{"formula": "Pb3HfO8", "sg": "#15", "xc": "r²SCAN", "remark": "no self-trapped carrier was found", "E_ST (electron) [eV]": 0.00}
{"formula": "VIrSb", "sg": "#216", "case": "at 2.5 GPa", "xc": "HSE", "remark": "doubtful: the cells may be in different spin or electronic states, so their differences needn't come from the stated change", "minimum optical phonon frequency ω_min at the Γ point (imaginary modes negative) [cm-1]": 150.7}
{"formula": "Y2CoCuC", "sg": "P4/mmm", "xc": "r²SCAN", "C11 [GPa]": 222, "C12 [GPa]": 40.4, "C13 [GPa]": 30.4, "C33 [GPa]": 310, "C44 [GPa]": 36.3, "C66 [GPa]": 41.6}
{"formula": "C10H40Mn2N10S6Sn2", "sg": "#2", "xc": "r²SCAN+rVV10", "cell volume per atom [A^3/atom]": 10}
{"formula": "Ca2CrO3I", "sg": "P4/nmm", "xc": "HSE12", "hole effective mass m_h* harmonically averaged over directions [m0]": 0.728, "max. atomic spin moment m_s [Bohr magnetons]": 2.517}
{"formula": "MgWTe3O12", "sg": "#3", "xc": "r²SCAN", "energy above the convex hull [meV/atom]": 123, "E_coh [eV per atom]": 4.44, "calculated density [g/cm3]": 5.63, "DFT+SOC formation energy [eV per atom]": -1.444}
{"formula": "Mn2ZrWO8", "sg": "Cmmm", "xc": "r²SCAN+U", "average atomic basin volume of manganese from Bader analysis [Å^3]": 8.2, "average atomic basin volume of zirconium from Bader analysis [Å^3]": 10.0, "average atomic basin volume of tungsten from Bader analysis [Å^3]": 8.5, "average atomic basin volume of oxygen from Bader analysis [Å^3]": 13.0}
{"formula": "SrSnTeO6", "sg": "#149", "case": "Sb replacing Te, growth conditions giving the lowest defect formation energy", "xc": "r²SCAN with HSE06 band edges", "remark": "further charges may be stable", "formation energy (charge 0, Fermi level at VBM) [eV]": 1.77, "formation energy (charge -1, Fermi level at VBM) [eV]": 3.53}
{"formula": "Heusler TmPd2Sn", "xc": "r²SCAN", "electronic density of states at the Fermi level N(E_F) [per eV per atom]": 0.42}
{"formula": "(SOF3)(BF4)", "sg": "#146", "xc": "HSE06+D3", "enthalpy of formation [eV per atom]": -2.1}
{"formula": "palladium thiophosphate", "sg": "#164", "case": "F replacing S, crystallographic site 2d, x/a = 1/3, y/b = 2/3, z/c = 0.6", "xc": "HSE", "charge-state transition level (+/0) referenced to the VBM [eV]": 1.99, "charge-state transition level (+/0) under the CBM [eV]": 0.61, "charge-state transition level (0/-) referenced to the VBM [eV]": 2.06, "charge-state transition level (0/-) under the CBM [eV]": 0.53}
{"formula": "Sr2CaMg5", "sg": "I4/mmm", "xc": "r²SCAN", "ρλ along the worst axis [×10⁻¹⁶ Ω m²]": 15.3}